Calculated properties

## CuGa2AsSe2 in I-4m2, Sn substituting for As, 1 in 9
DFT (r2SCAN) results
theoretical ε(lowest unoccupied) − ε(highest occupied): 0.000 eV

## TiHfN2 in I4_1/amd, #141
DFT (r2SCAN) results
ħω_p: 7.18 eV
Fermi velocity vF (rms): 7.43 ×10⁵ m/s
ρ·λ: 7.32 ×10⁻¹⁶ Ω m²
minimum unscreened plasma frequency: 5.88 eV
maximum Drude plasma frequency: 7.75 eV
ρ × λ (best axis): 6.33 ×10⁻¹⁶ Ω m²

## MoLi2NaO4 in P-42c, #112
DFT (r2SCAN) results
threshold energy for strong absorption (10 per micrometer): 4.806 eV
589 nm reflectivity: 11.03 %
real part of the complex refractive index at 589 nm: 1.987
optical constant k at λ = 589 nm: 0.106
real part of the complex refractive index at 193 nm: 2.026
optical constant k at λ = 193 nm: 0.864

## Ti3CBi in Cmcm, #63
DFT (r2SCAN) results
density: 7.49 g/cc
ΔE vs. competing phases: -9 meV/atom
atomization energy per atom: 5.38 eV atom⁻¹
density of states at the Fermi energy: 0.57 per eV per atom